First-principles data

Q: What does r²SCAN give for Ba2AuScO4 (P4/mmm, #123)?
A: The electric field gradient (EFG) Vzz at barium nuclei is 11.1 ×10²¹ V/m², the Ba quadrupolar asymmetry parameter ηQ is 0.00, the magnitude of CQ(Ba) is 63.2 MHz, the highest ν_NQR(Ba) is 31.6 MHz, the electric field gradient (EFG) Vzz at scandium nuclei is 6.74 ×10²¹ V/m² and the Sc quadrupolar asymmetry parameter ηQ is 0.00.

Task: estimate the GFN1-xTB (tight binding) result for Ag2MgI4 (P-42m, #111).
Answer: lowest zone-center optical phonon frequency (negative if imaginary) 38.49 cm-1

Task: estimate the r2SCAN+rVV10 result for YbOBr (P4/nmm, #129).
Answer: phonon free energy at 50 K 42 meV atom⁻¹, phonon free energy at 100 K 37 meV atom⁻¹, phonon free energy at 200 K 18 meV atom⁻¹, phonon free energy at 298 K -11 meV atom⁻¹, phonon free energy at 600 K -139 meV atom⁻¹ and phonon free energy at 1000 K -366 meV atom⁻¹

Q: What does r2SCAN+U and HSE06 give for BaMnB2O5 (P2_1/c, #14)?
A: The ε(0) is 8.

Task: estimate the vdW-DF-cx result for CoPdTi2 (Pm, #6).
Answer: DOS within ~0.2 eV of EF 0.907 states/eV per atom and average band velocity magnitude at EF 2.343 10⁵ m/s

Q: What does r2SCAN+rVV10 give for C16H20Mo6N6NiO22 (P-1, #2)?
A: The m(Ni) is 1.66 μ_B.

Q: What does r2SCAN+rVV10 give for ordered Ba1.5Ca0.5PCl (Cm, #8)?
A: The mean Bader atomic volume of barium is 29.0 Å^3, the mean Bader atomic volume of calcium is 15.9 Å^3, the mean Bader atomic volume of phosphorus is 41.8 Å^3 and the mean Bader atomic volume of chlorine is 36.0 Å^3.

Task: estimate the MACE-MPA-0 (machine-learned potential) result for MgNi2Al (P4/mmm, #123).
Answer: elastic stiffness constant C44 84.50 GPa, Poisson's ratio νH in the Hill approximation 0.298, isotropic aggregate VP 5.811 km s⁻¹, polycrystalline transverse sound velocity 3.116 km s⁻¹ and ΘD (elastic) 440.4 K

Task: estimate the r²SCAN result for TiNbGaAl (Pmmm, #47) (remark: without LO-TO splitting).
Answer: ω_max(Γ) 333 cm-1

Q: What does r2SCAN+rVV10 give for K4EuP2S8 (Ibam, #72)?
A: The mean K on-site force constant is 27 N/m, the mean Eu on-site force constant is 70 N/m, the mean P on-site force constant is 382 N/m and the mean S on-site force constant is 135 N/m.

Q: What does r²SCAN give for Sr3Ni4Ir2 (C2/m, #12)?
A: The average volume per atom is 20 Å³ per atom.

Q: What does r2SCAN+rVV10 give for C6H10CuLi2O11 (P-1, #2)?
A: The minimum hydrogen–oxygen bond distance d_min is 0.97 Å, the minimum hydrogen–carbon bond distance d_min is 1.09 Å, the minimum carbon–oxygen bond distance d_min is 1.24 Å, the minimum lithium–oxygen bond distance d_min is 1.86 Å and the minimum copper–oxygen bond distance d_min is 1.92 Å.